{"formula": "TiV2C3", "sg": "C2/m", "xc": "r²SCAN", "energy above the convex hull [meV per atom]": 44, "energy of cohesion [eV per atom]": 6.83, "electronic density of states at the Fermi level N(EF) [per eV per atom]": 0.46, "bare electronic specific heat coefficient γ [mJ/(mol K²)]": 6.48, "density ρ [g cm⁻³]": 5.55}
{"formula": "Ba₂Cu₃Al₅", "sg": "Ibam", "xc": "r²SCAN", "energy above the convex hull [meV per atom]": 142, "energy of cohesion [eV per atom]": 3.56, "electronic density of states at the Fermi level N(EF) [per eV per atom]": 0.54, "bare electronic specific heat coefficient γ [mJ/(mol K²)]": 12.7, "density ρ [g cm⁻³]": 4.61}
{"formula": "UMoC2", "sg": "Pnma", "xc": "r²SCAN", "energy above the convex hull [meV per atom]": 0.0, "energy of cohesion [eV per atom]": 6.96, "electronic density of states at the Fermi level N(EF) [per eV per atom]": 0.61, "bare electronic specific heat coefficient γ [mJ/(mol K²)]": 5.76, "density ρ [g cm⁻³]": 11.72, "DFT+SOC formation energy [eV per atom]": -0.422}
{"formula": "amorphous Si₀.₈₉B₀.₀₆Al₀.₀₅O₀.₈₇₃N₀.₇₁₄", "xc": "r²SCAN+rVV10", "remark": "a learned potential made the glass", "vibrational entropy S_vib at 300 K [k_B per atom]": 1.40, "zero-point energy per atom [meV per atom]": 109}
{"formula": "HfGaSb", "sg": "Fdd2", "case": "element: Sb", "xc": "r²SCAN+rVV10, harmonic, at constant volume", "harmonic heat capacity at 298 K by r2SCAN [J/(mol K)]": 72.3}
{"formula": "YScPdGa", "sg": "Amm2", "xc": "r²SCAN", "energy above the convex hull [meV per atom]": 64, "energy of cohesion [eV per atom]": 4.54, "electronic density of states at the Fermi level N(EF) [per eV per atom]": 0.58, "bare electronic specific heat coefficient γ [mJ/(mol K²)]": 5.48, "density ρ [g cm⁻³]": 6.08}
{"formula": "V₂CrCo₃Ga₂", "sg": "Pn3̄m", "xc": "r²SCAN", "energy above the convex hull [meV per atom]": 25, "energy of cohesion [eV per atom]": 4.34, "electronic density of states at the Fermi level N(EF) [per eV per atom]": 0.31, "bare electronic specific heat coefficient γ [mJ/(mol K²)]": 5.84, "density ρ [g cm⁻³]": 8.19}
{"formula": "TiAuAl", "sg": "I4mm", "xc": "PBEsol+DMFT", "Sommerfeld constant [mJ/(mol K²)]": 4.473}
{"formula": "BaAg2S2", "sg": "P-3m1", "xc": "r²SCAN", "Cv (T = 50 K) [J/(mol K)]": 60.0, "Cv (T = 100 K) [J/(mol K)]": 93.5, "Cv (T = 200 K) [J/(mol K)]": 114.5, "Cv (T = 298 K) [J/(mol K)]": 120.0, "Cv (T = 600 K) [J/(mol K)]": 123.5, "Cv (T = 1000 K) [J/(mol K)]": 124.5}
{"formula": "YBiHf₂O₈", "sg": "P1̄", "xc": "r²SCAN, harmonic", "upper-to-lower edge frequency ratio of the lowest phonon band gap (r2SCAN, 1 if no gap)": 1.01, "zero-point energy (r2SCAN) [meV per atom]": 63.5, "entropy of lattice vibrations at 298 K at the r2SCAN level [J/(mol K)]": 247}
{"formula": "Sc₂Co₃Ge₅", "sg": "Cmc2₁", "xc": "r²SCAN", "energy above the convex hull [meV per atom]": 22, "energy of cohesion [eV per atom]": 4.59, "electronic density of states at the Fermi level N(EF) [per eV per atom]": 0.45, "bare electronic specific heat coefficient γ [mJ/(mol K²)]": 10.6, "density ρ [g cm⁻³]": 7.09}
{"formula": "Ca₃Pt₇Zn₂", "sg": "R3̄m", "xc": "r²SCAN", "energy above the convex hull [meV per atom]": 16, "energy of cohesion [eV per atom]": 4.99, "electronic density of states at the Fermi level N(EF) [per eV per atom]": 0.51, "bare electronic specific heat coefficient γ [mJ/(mol K²)]": 14.5, "density ρ [g cm⁻³]": 12.33, "DFT+SOC formation energy [eV per atom]": -0.882}
{"formula": "Y₅Ge₂Sb", "sg": "I4/mcm", "xc": "r²SCAN", "energy above the convex hull [meV per atom]": 45, "energy of cohesion [eV per atom]": 4.81, "electronic density of states at the Fermi level N(EF) [per eV per atom]": 0.66, "bare electronic specific heat coefficient γ [mJ/(mol K²)]": 12.40, "density ρ [g cm⁻³]": 5.63, "DFT+SOC formation energy [eV per atom]": -0.946}
{"formula": "Y8Al7SbO24", "sg": "P-1", "xc": "r²SCAN, harmonic, at constant volume", "harmonic heat capacity at 298 K by r2SCAN [J/(mol K)]": 752}
{"formula": "MnP₂S₆", "sg": "C2", "xc": "r²SCAN+rVV10", "Cv (T = 50 K) [J/(mol K)]": 36.9, "Cv (T = 100 K) [J/(mol K)]": 95.4, "Cv (T = 200 K) [J/(mol K)]": 160.2, "Cv (T = 298 K) [J/(mol K)]": 188.1, "Cv (T = 600 K) [J/(mol K)]": 214.2, "Cv (T = 1000 K) [J/(mol K)]": 220.5}
{"formula": "Mo₂Cr₃B₄", "sg": "P2₁/c", "xc": "r²SCAN", "energy above the convex hull [meV per atom]": 11, "energy of cohesion [eV per atom]": 5.58, "electronic density of states at the Fermi level N(EF) [per eV per atom]": 0.58, "bare electronic specific heat coefficient γ [mJ/(mol K²)]": 12.24, "density ρ [g cm⁻³]": 7.58}
{"formula": "SrCu(OH)₄·H₂O", "sg": "P2/c", "xc": "r²SCAN", "Cv (T = 50 K) [J/(mol K)]": 35, "Cv (T = 100 K) [J/(mol K)]": 84, "Cv (T = 200 K) [J/(mol K)]": 150, "Cv (T = 298 K) [J/(mol K)]": 188, "Cv (T = 600 K) [J/(mol K)]": 240, "Cv (T = 1000 K) [J/(mol K)]": 268}
{"formula": "Sc₅PdCu₄", "sg": "P4/mmm", "xc": "r²SCAN", "energy above the convex hull [meV per atom]": 2, "energy of cohesion [eV per atom]": 4.38, "electronic density of states at the Fermi level N(EF) [per eV per atom]": 0.62, "bare electronic specific heat coefficient γ [mJ/(mol K²)]": 14.7, "density ρ [g cm⁻³]": 5.67}
{"formula": "BeCd2S3", "sg": "I-4m2", "xc": "PET-OMAD-S (machine-learned potential)", "lowest optical phonon frequency at Γ (imaginary shown as negative) [cm⁻¹]": 48.43, "directionally averaged linear coefficient of thermal expansion (CTE) at 300 K [×10⁻⁶ K⁻¹]": 6.057, "Grüneisen parameter at 300 K": 0.711, "constant-pressure heat capacity at 300 K [J/(mol K)]": 132.24, "S_298.15 [J/(mol K)]": 177.12}
{"formula": "Ca₃Ni₂P₃", "sg": "Cmcm", "xc": "r²SCAN", "energy above the convex hull [meV per atom]": 63, "energy of cohesion [eV per atom]": 4.25, "electronic density of states at the Fermi level N(EF) [per eV per atom]": 0.29, "bare electronic specific heat coefficient γ [mJ/(mol K²)]": 5.52, "density ρ [g cm⁻³]": 3.71}
{"formula": "Mn2VGa", "sg": "P4/mmm", "xc": "r²SCAN", "energy above the convex hull [meV per atom]": 25, "energy of cohesion [eV per atom]": 3.78, "electronic density of states at the Fermi level N(EF) [per eV per atom]": 0.40, "bare electronic specific heat coefficient γ [mJ/(mol K²)]": 3.80, "density ρ [g cm⁻³]": 6.80}
{"formula": "MgPd₅Cu₄", "sg": "P4/mmm", "xc": "r²SCAN", "energy above the convex hull [meV per atom]": 16, "energy of cohesion [eV per atom]": 4.04, "electronic density of states at the Fermi level N(EF) [per eV per atom]": 0.26, "bare electronic specific heat coefficient γ [mJ/(mol K²)]": 6.1, "density ρ [g cm⁻³]": 9.87}
{"formula": "LaAuZn₂In", "sg": "I4̄m2", "xc": "r²SCAN", "energy above the convex hull [meV per atom]": 50, "energy of cohesion [eV per atom]": 3.07, "electronic density of states at the Fermi level N(EF) [per eV per atom]": 0.68, "bare electronic specific heat coefficient γ [mJ/(mol K²)]": 8.05, "density ρ [g cm⁻³]": 9.02, "DFT+SOC formation energy [eV per atom]": -0.541}
{"formula": "Rh6PtSn", "sg": "C2/m", "xc": "r²SCAN", "energy above the convex hull [meV per atom]": 40, "energy of cohesion [eV per atom]": 5.33, "electronic density of states at the Fermi level N(EF) [per eV per atom]": 1.39, "bare electronic specific heat coefficient γ [mJ/(mol K²)]": 26.16, "density ρ [g cm⁻³]": 13.24, "DFT+SOC formation energy [eV per atom]": -0.129}